First-principles data

| compound | space group | system | method | remark | result |
|---|---|---|---|---|---|
| CsLuMnO₃ | Cmcm, No. 63 | - | HSE06 | - | computed direct gap Eg^dir 3.24 eV |
| La₂IrSn | P2₁/m, No. 11 | - | r2SCAN | - | color coordinate L* 70; CIELAB red-green coordinate a* 3; CIELAB yellow-blue coordinate b* -3; chroma C* 5 |
| AlV2O4 | I41/amd | (001) surface, ending in half a plane of Al over V2O4 | r2SCAN | - | surface energy per unit area 1.9 J m-2 |
| Y₄Al₄O₁₁ | Pm, No. 6 | - | r2SCAN | - | cell volume per atom 11 Å3/atom |
| Sc₅Zr₃N₈ | R3̄m, No. 166 | - | r2SCAN | - | energy width ΔE of the hyperbolic window 0.00 eV; absorptive part ε2 of the interband dielectric function averaged from 800 to 2500 nm 1.2 |
| Ba2Si | Pnma | electrons | r²SCAN + SOC | The undoped crystal's own electrons and holes change the coefficient by 10 μV/K or more up to 10¹⁸ per cm³ at 300 K, up to 10¹⁹ at 600 K and up to 10²⁰ at 900 K, and the second set's often at heavier doping and lower temperature too. Those values hang on the gap, and on giving electrons and holes the same relaxation time. r2SCAN usually makes a gap too narrow. HSE06 gives these bands a gap of 0.32 eV | (PF/τ)_max (600 K, abs(S) ≥ 100 μV/K) 6.6 ×10¹⁰ W/(m K² s) |
| Cd₃Zn₂Se₂Te₃ | Imm2, No. 44 | +2% biaxial strain in the (010) plane | Stillinger-Weber (force field) | - | energy difference ΔE with respect to the unstrained lattice 6.173 meV per atom; mean in-plane normal stress in the tension-positive convention 1.687 GPa |
| SrCa₃S₄ | Cmmm, No. 65 | hole carriers | HSE06 + SOC | - | (PF/τ)_max (300 K, abs(S) ≥ 100 μV/K) 8.4 ×10¹⁰ W/(m K² s) |
| Sr₂AuN | R3̄m, No. 166 | - | r2SCAN | - | lowest optical phonon frequency at Γ (imaginary shown as negative) 62.44 1/cm |
| HfZr₂Au | P4mm, No. 99 | - | r2SCAN | - | average net Bader charge per Hf atom 0.47 e; average net Bader charge per Zr atom 0.52 e; average net Bader charge per Au atom -1.51 e |
| NaYMgWO₆ | P2₁, No. 4 | at 300 K | r2SCAN | - | intragrain lattice thermal conductivity along a for a grain size of 100 nm 3.1 W m⁻¹ K⁻¹; κL along b in a single 100 nm grain 3.3 W m⁻¹ K⁻¹; phonon thermal conductivity in the c direction inside one 100 nm grain 2.6 W m⁻¹ K⁻¹ |
| Fm-3m Xe(111) on C2/c Ta2O5(100) | - | - | r²SCAN+rVV10 with HSE06 band edges | - | valence band lineup (Xe measured from Ta₂O₅) 0.84 eV; conduction band lineup (Xe measured from Ta₂O₅) 3.12 eV |
| YFeGe | I4/mmm | - | r2SCAN | - | 4d orbital population per Y atom (occupied states) 2.2; EF-referenced center of mass of the occupied Y 4d partial DOS -2.03 eV; 3d orbital population per Fe atom (occupied states) 6.7; EF-referenced center of mass of the occupied Fe 3d partial DOS -2.68 eV; 4s orbital population per Ge atom (occupied states) 1.4; EF-referenced center of mass of the occupied Ge 4s partial DOS -8.93 eV |
| C₁₂H₁₅ClN₂O₂S | P1̄, No. 2 | - | HSE06 | - | computed energy band gap 4.7 eV |
| MnFe₂In | Fm3̄m, No. 225 | - | PBEsol | not the ground state; doubtful: the cells may be in different spin or electronic states, so their differences needn't come from the stated change | lowest optical phonon frequency at Γ (imaginary shown as negative) 144.6 1/cm |
| PbPdNpO₆ | P3̄1c, No. 163 | - | r²SCAN shifted to the HSE06 gap | - | long-wavelength refractive index 2.56; ε_inf 6.54; RI at 589 nm 2.86; Δn(λ → ∞) 0.141; Δn at 589 nm 0.150; direct absorption edge (α = 1 μm⁻¹) 2.39 eV |